Computed values

r²SCAN gives Co2NiSi6 in I4/mmm, No. 139 a volume of the conventional unit cell (18 atoms) of 226.8 Å³. OFR2 gives Ag2Tl in Cmcm, No. 63 a volume of the conventional unit cell of 238.7 Å³ and a number of formula units Z of 4. PBEsol predicts that rock-salt gallium mononitride in Fm-3m, No. 225 has a volume of the conventional unit cell of 76.42 Å³ and a number of atoms in the cell of 8. r²SCAN+rVV10 predicts that Rb3Y2BiSe6 in C2/m has a volume of the conventional unit cell of 735.8 Å³ and a number of formula units Z of 2. GFN1-xTB (tight binding) predicts that AlGa5N6 in P3m1, No. 156 has a volume of the conventional unit cell (Z = 1) of 154.3 Å³ and a volume per atom of 12.86 Å³. r²SCAN gives MoGaB in I41/amd a volume of the conventional unit cell of 278.4 Å³ and a number of formula units Z of 8. r²SCAN+rVV10 predicts that cubic aluminium antimonide has a volume of the conventional unit cell of 234.6 Å³, a number of atoms in the cell of 8 and a volume per atom of 29.33 Å³. PET-OMAD-S+D3(BJ) (machine-learned potential) predicts that ZnSnBr6 in R3 has a volume of the conventional unit cell (hexagonal axes, 24 atoms) of 646.2 Å³. r²SCAN+rVV10 gives Mo2SeTe3 in Pm, No. 6 a volume of the conventional unit cell of 147.7 Å³, a number of formula units Z of 1 and a volume per atom of 24.61 Å³. r²SCAN gives Sc5VN6 in C2/m a volume of the conventional unit cell of 261.8 Å³, a number of atoms in the cell of 24 and a volume per atom of 10.91 Å³. SOGGA gives BaGa2Li2Mg2 in R-3m, No. 166 a volume of the conventional unit cell (hexagonal axes, 21 atoms) of 491.5 Å³. PBE predicts that CuAu-ordered AlAs2Ga in P-4m2, No. 115 has a volume of the conventional unit cell of 94.60 Å³ and a number of formula units Z of 1. r²SCAN+rVV10 gives HfO5SnZr in R-3m, No. 166 a volume of the conventional unit cell (hexagonal axes) of 649.4 Å³ and a number of atoms in the cell of 48. r²SCAN predicts that LiMgN4ScW in Pc, No. 7 has a volume of the conventional unit cell (16 atoms) of 196.3 Å³ and a volume per atom of 12.27 Å³. HSE06 predicts that delafossite copper(I) gallium oxide in R-3m, No. 166 has a volume of the conventional unit cell (hexagonal axes) of 131.8 Å³ and a number of formula units Z of 3. PBEsol predicts that NiS4Zn in P21/c, No. 14 has a volume of the conventional unit cell (Z = 2) of 186.2 Å³. HISS gives Mg2BiSbO6 in R-3 a volume of the conventional unit cell (hexagonal axes) of 370.4 Å³ and a number of formula units Z of 3. r²SCAN predicts that LiRhInAl in F-43m has a volume of the conventional unit cell of 243.8 Å³ and a number of atoms in the cell of 16. r²SCAN gives AsGa8N4P2Sb in Cm, No. 8 a volume of the conventional unit cell of 534.8 Å³, a number of atoms in the cell of 32 and a volume per atom of 16.71 Å³. PBE gives NiAl2 in Immm a volume of the conventional unit cell (Z = 2) of 81.18 Å³. r²SCAN+rVV10 predicts that Co3NiPt4Se16 in P1, No. 1 has a volume of the conventional unit cell (24 atoms) of 459.7 Å³. MACE-MPA-0 (machine-learned potential) predicts that AsBa3H3Mg3P2 in R3, No. 146 has a volume of the conventional unit cell (hexagonal axes) of 778.9 Å³ and a number of atoms in the cell of 36. r²SCAN+D3(BJ) gives HfS3Se3Sn2 in R3, No. 146 a volume of the conventional unit cell (hexagonal axes) of 668.9 Å³ and a number of formula units Z of 3. PBEsol gives Cs2LiNaO4Zn2 in Cm, No. 8 a volume of the conventional unit cell (20 atoms) of 321.6 Å³. r²SCAN+rVV10 predicts that Li2CdGeO4 in Pmn21 has a volume of the conventional unit cell of 183.0 Å³ and a number of formula units Z of 2. PBEsol predicts that anti-Ruddlesden-Popper OSb2Sr4 in I4/mmm, No. 139 has a volume of the conventional unit cell of 414.9 Å³ and a number of atoms in the cell of 14. r²SCAN gives CGe2Si2Sn in Cm, No. 8 a volume of the conventional unit cell of 460.9 Å³, a number of formula units Z of 4 and a volume per atom of 19.20 Å³. r²SCAN predicts that AsK2PSi in Ima2, No. 46 has a volume of the conventional unit cell (Z = 4) of 568.3 Å³. PBE+U gives Gd3Pt8Sn3 in Pnnm, No. 58 a volume of the conventional unit cell (Z = 2) of 567.0 Å³. PBE+D3(BJ) predicts that In4SSe2Te in R3m, No. 160 has a volume of the conventional unit cell (hexagonal axes) of 716.1 Å³ and a number of formula units Z of 3. PET-OMAD-S+D3(BJ) (machine-learned potential) gives Rh2S3 in R-3c a volume of the conventional unit cell (hexagonal axes) of 462.8 Å³, a number of atoms in the cell of 30 and a volume per atom of 15.43 Å³. PBEsol predicts that Cd5S3SeTe in R3m, No. 160 has a volume of the conventional unit cell (hexagonal axes) of 813.0 Å³ and a number of atoms in the cell of 30.